Computed values

At the r2SCAN+rVV10 level, Sr2In3PaSe6 (space group C2/m) shows a hull distance of 72 meV/atom, an atomisation energy per atom of 4.27 eV/atom, a density of 5.57 g/cm³ and a spin-orbit-corrected formation energy per atom of -1.361 eV/atom.
At the r2SCAN+rVV10 level, CsSnSbI6 (space group P312) shows a hull distance of 70 meV/atom, an atomisation energy per atom of 2.45 eV/atom, a density of 4.24 g/cm³ and a spin-orbit-corrected formation energy per atom of -0.679 eV/atom.
At the r2SCAN level, PbB5O7F3 (space group Cmc21) shows a hull distance of 0.0 meV/atom, an atomisation energy per atom of 6.15 eV/atom, a density of 4.01 g/cm³ and a spin-orbit-corrected formation energy per atom of -2.608 eV/atom.
According to r2SCAN+rVV10, Tl2ZrBr4Cl2 (space group C2/m) has a hull distance of 0.0 meV/atom, an atomisation energy per atom of 3.65 eV/atom, a density of 5.47 g/cm³ and a spin-orbit-corrected formation energy per atom of -1.472 eV/atom.